Calculated properties

HfTa5Mn4 (P4/mmm)
functional: r2SCAN
5d orbital population per Hf atom (occupied states): 3.2
centroid of the occupied Hf 5d PDOS (EF = 0): -1.74 eV
5d orbital population per Ta atom (occupied states): 4.0
centroid of the occupied Ta 5d PDOS (EF = 0): -2.61 eV
3d orbital population per Mn atom (occupied states): 6.0
centroid of the occupied Mn 3d PDOS (EF = 0): -1.90 eV

ZnIn₃ (P4/mmm)
functional: r2SCAN
3d orbital population per Zn atom (occupied states): 10
centroid of the occupied Zn 3d PDOS (EF = 0): -7.67 eV
5s orbital population per In atom (occupied states): 1.4
centroid of the occupied In 5s PDOS (EF = 0): -4.70 eV
5p orbital population per In atom (occupied states): 2.0
centroid of the occupied In 5p PDOS (EF = 0): -3.69 eV